Computed values

Compound & Space group & Case & Method & Result & experimental value \\
\hline
Ba$_2$MnPt$_4$Ga$_3$ & P$\bar{4}$m2, no. 115 & - & r²SCAN & barium electric field gradient (V$_{zz}$) 1.70 ×10²¹ V/m²; asymmetry parameter of the electric field gradient at Ba 0.63; absolute value of the nuclear quadrupole coupling constant of barium 9.67 MHz; highest ν$_{NQR}$(Ba) 5.14 MHz; manganese electric field gradient (V$_{zz}$) 2.99 ×10²¹ V/m²; asymmetry parameter of the electric field gradient at Mn 0.00 & - \\
Ca$_2$Rh$_2$Zn & C2/c, no. 15 & - & PBEsol+DMFT & calculated VBM–CBM gap 0.00 eV & - \\
Sc$_3$AsO$_6$ & Pbca, no. 61 & - & r2SCAN+rVV10 & cell volume per atom 12.3 A^3/atom & - \\
As2Te2Se & R-3m & temperature: 600, carriers: holes, doping: 19 & r2SCAN's bands with HSE06's correction to the gap (with spin-orbit coupling) & calculated band gap with SOC 0.65 eV & As2Te2Se (amorphous): optical gap 0.83 eV (298 K, photon energy where absorption coefficient is about 8 cm-1, optical transmission) \\
MgCdSe$_2$ & I$\bar{4}$2d, no. 122 & - & r2SCAN+rVV10 & rms displacement of Mg along c at 298 K 0.126 angstrom; Mg RMS displacement ⊥ c at 298 K 0.128 angstrom; rms displacement of Cd along c at 298 K 0.138 angstrom; Cd RMS displacement ⊥ c at 298 K 0.138 angstrom; rms displacement of Se along c at 298 K 0.119 angstrom; Se RMS displacement ⊥ c at 298 K 0.120 angstrom & - \\
Cs2MnTiS4 & Fddd & - & r2SCAN+rVV10 & net spin moment 0.00 Bohr magnetons per atom & - \\
ThNI & P4/nmm & - & HSE06+D3(BJ) & lowest ω$_{opt}$(Γ) (< 0 if imaginary) 69.15 cm^-1 & - \\
CsEr$_6$CI$_{12}$ & R$\bar{3}$, no. 148 & - & r2SCAN+rVV10 shifted to the HSE06 gap & refractive index for 589 nm light polarised normal to the c axis 2.75; c-axis refractive index at 589 nm 2.66 & - \\
MgV2O6 & C2/c & at 600 K & r²SCAN & a-axis lattice thermal conductivity of a single 100 nm grain 1.7 W/(m·K); lattice thermal conductivity along the b axis within a single 100 nm grain 1.6 W/(m·K); c-axis lattice thermal conductivity of a single 100 nm grain 2.6 W/(m·K) & - \\
ScSiO & C2/m, no. 12 & constrained to the LaSiO lattice & TM & calculated VBM–CBM gap 0.00 eV & - \\
Nb$_{22}$Se$_5$S$_6$ & C2/m, no. 12 & - & r²SCAN & ρ 7.29 g cm⁻³; decomposition energy ΔE$_d$ (compound minus competing phases) 48 meV per atom; E$_{coh}$ 5.88 eV/atom; DOS(E$_F$) 0.49 per eV per atom & - \\
copper(III) oxide (Cu$_2$O$_3$) & Cmmm, no. 65 & - & r²SCAN & site magnetic moment (max.) 0.71 Bohr magnetons; magnetic polarization J 0.33 T; absolute spin polarisation at the Fermi level 19 %; magnetic energy difference ΔE = E$_{other}$ − E$_{FM}$ (lowest-energy other order) 4.3 meV per magnetic atom & - \\